{"formula": "MnLiS2", "sg": "P4/mmm", "xc": "r2SCAN", "largest atomic moment [μB]": 3.95, "magnetisation [T]": 0.75, "size of the spin polarisation at Fermi level [%]": 100, "lead of parallel spins over the best other order [meV per magnetic atom]": 27}
{"formula": "PaH2", "sg": "R-3m", "xc": "r2SCAN", "largest atomic moment [μB]": 0.71, "magnetisation [T]": 0.36, "size of the spin polarisation at Fermi level [%]": 61, "lead of parallel spins over the best other order [meV per magnetic atom]": 12.5}
{"formula": "Mn3O5", "sg": "C2/c", "xc": "r2SCAN+U", "largest atomic moment [μB]": 3.34, "magnetisation [T]": 1.57, "size of the spin polarisation at Fermi level [%]": 100, "lead of parallel spins over the best other order [meV per magnetic atom]": 23}
{"formula": "Au2TcI6", "sg": "C2/m", "xc": "r2SCAN+rVV10", "largest atomic moment [μB]": 2.03, "magnetisation [T]": 0.00, "lead of parallel spins over the best other order [meV per magnetic atom]": -9}
{"formula": "Eu4CaN3", "sg": "C2/m", "xc": "r2SCAN", "largest atomic moment [μB]": 6.59, "magnetisation [T]": 1.95, "size of the spin polarisation at Fermi level [%]": 95, "lead of parallel spins over the best other order [meV per magnetic atom]": 16}
{"formula": "HfEu2O4", "sg": "Cmce", "xc": "r2SCAN", "largest atomic moment [μB]": 6.65, "magnetisation [T]": 1.56, "lead of parallel spins over the best other order [meV per magnetic atom]": 3}
{"formula": "Li2EuN2", "sg": "P-3m1", "xc": "r2SCAN", "largest atomic moment [μB]": 6.03, "magnetisation [T]": 0.99, "size of the spin polarisation at Fermi level [%]": 100, "lead of parallel spins over the best other order [meV per magnetic atom]": 13}
{"formula": "Ni2Ce3Si2N3", "sg": "I4/mmm", "xc": "r2SCAN", "largest atomic moment [μB]": 0.73, "magnetisation [T]": 0.00, "size of the spin polarisation at Fermi level [%]": 0.0, "lead of parallel spins over the best other order [meV per magnetic atom]": -16}